Computed values

DFT (r2SCAN) gives barium rhodium oxide (BaRhO₃) (P6₃/mmc, No. 194) a density of 6.70 g/cc, an energy relative to the most stable decomposition products of 5 meV per atom, a cohesive energy (E_coh) of 5.06 eV atom⁻¹ and a DOS(E_F) of 0.46 per eV per atom.
DFT (r2SCAN) gives Sc₂BeBC₂ (Imm2, No. 44) a density of 3.89 g/cc, an energy relative to the most stable decomposition products of 14 meV per atom, a cohesive energy (E_coh) of 6.18 eV atom⁻¹ and a DOS(E_F) of 0.25 per eV per atom.
DFT (r2SCAN) predicts that Sc2Rh5GaB2 (P4/mbm) has a density of 8.81 g/cc, an energy relative to the most stable decomposition products of -106 meV per atom, a cohesive energy (E_coh) of 6.01 eV atom⁻¹ and a DOS(E_F) of 0.25 per eV per atom.
DFT-PBE gives thorium iridium arsenide (ThIrAs) (P6₃mc, No. 186) a density of 12.95 g/cc, an energy relative to the most stable decomposition products of -55 meV per atom, a cohesive energy (E_coh) of 6.60 eV atom⁻¹ and a DOS(E_F) of 0.23 per eV per atom.
r2SCAN+U gives calcium cobalt oxide (Ca₃Co₅O₁₀) (Cm, No. 8) a density of 5.00 g/cc and an energy relative to the most stable decomposition products of 126 meV per atom.
r2SCAN+rVV10 gives LiLuP₂Se₆ (P-31c, No. 163) a density of 4.83 g/cc, an energy relative to the most stable decomposition products of -38 meV per atom and a cohesive energy (E_coh) of 3.81 eV atom⁻¹.
r2SCAN+D4 predicts that ScSCl (Pmmn) has a density of 2.68 g/cc and an energy relative to the most stable decomposition products of -2 meV per atom.
DFT (r2SCAN) predicts that NaMn₂AsS (Amm2, No. 38) has a density of 3.73 g/cc, an energy relative to the most stable decomposition products of 3 meV per atom and a cohesive energy (E_coh) of 3.53 eV atom⁻¹.